First-principles data

[GAM] CdGaPSe [R3m]: elastic tensor component C13 = 28.04 GPa, elastic tensor component C33 = 116.2 GPa, elastic tensor component C44 = 25.27 GPa, ν (Hill average) = 0.264, longitudinal wave speed cL in a polycrystal = 4.385 km/s, transverse acoustic velocity vT in polycrystalline form = 2.483 km/s
[DFT-PBEsol] tetragonal BeSr3N2O [P4/mmm]: elastic tensor component C13 = 41.60 GPa, elastic tensor component C33 = 181.3 GPa, elastic tensor component C44 = 17.35 GPa, ν (Hill average) = 0.306, longitudinal wave speed cL in a polycrystal = 5.398 km/s, transverse acoustic velocity vT in polycrystalline form = 2.854 km/s
[DFT-PBEsol] tetragonal PtTa [P4/mmm]: elastic tensor component C13 = 193.7 GPa, elastic tensor component C33 = 466.5 GPa, elastic tensor component C44 = 169.8 GPa, ν (Hill average) = 0.295, longitudinal wave speed cL in a polycrystal = 4.772 km/s, transverse acoustic velocity vT in polycrystalline form = 2.575 km/s
[DFT-PBEsol] LaBiSc2O6 [R3]: elastic tensor component C13 = 70.51 GPa, elastic tensor component C33 = 149.4 GPa, elastic tensor component C44 = 64.60 GPa, ν (Hill average) = 0.281, longitudinal wave speed cL in a polycrystal = 5.648 km/s, transverse acoustic velocity vT in polycrystalline form = 3.117 km/s
[DFT-PBEsol] Rh2CuSi [P4/mmm]: elastic tensor component C13 = 180.1 GPa, elastic tensor component C33 = 270.7 GPa, elastic tensor component C44 = 105.5 GPa, unscreened plasma energy averaged over polarisation directions = 5.016 eV, in-plane Drude plasma frequency = 5.220 eV, Drude ħω_p (c-axis component) = 4.581 eV
[DFT-r2SCAN] tetragonal Ta2Ge [I4/mmm], on the lattice of Ta2Sn: elastic tensor component C13 = 60.73 GPa, elastic tensor component C33 = 258.3 GPa, elastic tensor component C44 = 56.73 GPa, ν (Hill average) = 0.260, longitudinal wave speed cL in a polycrystal = 4.052 km/s, transverse acoustic velocity vT in polycrystalline form = 2.309 km/s
[DFT-PBEsol] LaHfIr2 [P4/mmm]: elastic tensor component C13 = 131.0 GPa, elastic tensor component C33 = 265.2 GPa, elastic tensor component C44 = 39.31 GPa, unscreened plasma energy averaged over polarisation directions = 5.045 eV, in-plane Drude plasma frequency = 5.130 eV, Drude ħω_p (c-axis component) = 4.870 eV
[DFT-PBEsol] rhombohedral RhCsTe2 [R-3m]: elastic tensor component C13 = 28.09 GPa, elastic tensor component C33 = 58.02 GPa, elastic tensor component C44 = 24.21 GPa, ν (Hill average) = 0.276, longitudinal wave speed cL in a polycrystal = 3.401 km/s, transverse acoustic velocity vT in polycrystalline form = 1.892 km/s
[DFT-PBEsol] rhombohedral RhCuNa2Cl6 [R3]: elastic tensor component C13 = 11.96 GPa, elastic tensor component C33 = 13.80 GPa, elastic tensor component C44 = 5.76 GPa, ν (Hill average) = 0.319, longitudinal wave speed cL in a polycrystal = 3.045 km/s, transverse acoustic velocity vT in polycrystalline form = 1.569 km/s
[DFT-PBEsol] rhombohedral CdCr2C [R3m], on the lattice of Cr2AlC: elastic tensor component C13 = 208.2 GPa, elastic tensor component C33 = 474.3 GPa, elastic tensor component C44 = 139.1 GPa, ν (Hill average) = 0.288, longitudinal wave speed cL in a polycrystal = 7.360 km/s, transverse acoustic velocity vT in polycrystalline form = 4.019 km/s
[DFT-HSE06] tetragonal NiRu2W [P4/mmm]: elastic tensor component C13 = 268.6 GPa, elastic tensor component C33 = 472.1 GPa, elastic tensor component C44 = 226.7 GPa, ν (Hill average) = 0.272, longitudinal wave speed cL in a polycrystal = 6.310 km/s, transverse acoustic velocity vT in polycrystalline form = 3.534 km/s
[DFT-PBEsol] rhombohedral Li2RbAsBr6 [R-3]: elastic tensor component C13 = 5.87 GPa, elastic tensor component C33 = 19.73 GPa, elastic tensor component C44 = 4.42 GPa, ν (Hill average) = 0.272, longitudinal wave speed cL in a polycrystal = 2.588 km/s, transverse acoustic velocity vT in polycrystalline form = 1.449 km/s
[DFT-PBEsol] tetragonal ZnCuMg [I4mm]: elastic tensor component C13 = 67.20 GPa, elastic tensor component C33 = 90.28 GPa, elastic tensor component C44 = 74.20 GPa, unscreened plasma energy averaged over polarisation directions = 7.937 eV, in-plane Drude plasma frequency = 8.088 eV, Drude ħω_p (c-axis component) = 7.628 eV
[DFT-r2SCAN] rhombohedral Zr3HfS6Se2 [R-3m]: elastic tensor component C13 = 22.03 GPa, elastic tensor component C33 = 100.1 GPa, elastic tensor component C44 = 29.10 GPa, ν (Hill average) = 0.228, longitudinal wave speed cL in a polycrystal = 4.287 km/s, transverse acoustic velocity vT in polycrystalline form = 2.545 km/s
[DFT-PBEsol] MgPtPd2 [P4/mmm]: elastic tensor component C13 = 151.8 GPa, elastic tensor component C33 = 221.0 GPa, elastic tensor component C44 = 91.45 GPa, ν (Hill average) = 0.341, longitudinal wave speed cL in a polycrystal = 4.570 km/s, transverse acoustic velocity vT in polycrystalline form = 2.242 km/s
[DFT-PBEsol] rhombohedral TiLu2MgO6 [R-3]: elastic tensor component C13 = 47.27 GPa, elastic tensor component C33 = 175.7 GPa, elastic tensor component C44 = 66.85 GPa, ν (Hill average) = 0.244, longitudinal wave speed cL in a polycrystal = 5.456 km/s, transverse acoustic velocity vT in polycrystalline form = 3.175 km/s
[DFT-PBEsol] tetragonal PdNi5 [P4/mmm]: elastic tensor component C13 = 185.0 GPa, elastic tensor component C33 = 284.6 GPa, elastic tensor component C44 = 136.3 GPa, maximum site-projected spin moment = 0.697 Bohr magnetons, ν (Hill average) = 0.310, longitudinal wave speed cL in a polycrystal = 5.955 km/s
[DFT (LDA)] tetragonal Pt6CrY [P4/mmm]: elastic tensor component C13 = 191.3 GPa, elastic tensor component C33 = 334.4 GPa, elastic tensor component C44 = 108.2 GPa, maximum site-projected spin moment = 2.439 Bohr magnetons, orbital moment of the most magnetic element = 0.146 Bohr magnetons, ν (Hill average) = 0.336
[SG4] BeZnS2 [I-42d]: elastic tensor component C13 = 66.97 GPa, elastic tensor component C33 = 123.6 GPa, elastic tensor component C44 = 61.58 GPa, ν (Hill average) = 0.273, longitudinal wave speed cL in a polycrystal = 6.550 km/s, transverse acoustic velocity vT in polycrystalline form = 3.658 km/s
[DFT-PBEsol] tetragonal PdPtAl2 [P4/mmm]: elastic tensor component C13 = 173.3 GPa, elastic tensor component C33 = 213.8 GPa, elastic tensor component C44 = 89.15 GPa, ν (Hill average) = 0.390
[DFT-PBEsol] trigonal ScAgSe2 [P3m1]: elastic tensor component C13 = 57.36 GPa, elastic tensor component C33 = 107.1 GPa, elastic tensor component C44 = 11.39 GPa, ν (Hill average) = 0.385, longitudinal wave speed cL in a polycrystal = 4.019 km/s, transverse acoustic velocity vT in polycrystalline form = 1.741 km/s
[DFT-PBEsol] trigonal InGeO3 [P-31m]: elastic tensor component C13 = 67.46 GPa, elastic tensor component C33 = 138.5 GPa, elastic tensor component C44 = 30.16 GPa, ν (Hill average) = 0.322, longitudinal wave speed cL in a polycrystal = 5.561 km/s, transverse acoustic velocity vT in polycrystalline form = 2.850 km/s